r2SCAN run on PdGe15Te8Se8 (P1, No. 1) finished: net moment per formula unit = 0.00 μB
PBEsol run on SrPb4Er4Se11 (C2/m, No. 12) (remark: 4f moments left out) finished: magnetic moment per formula unit = 0.00 μB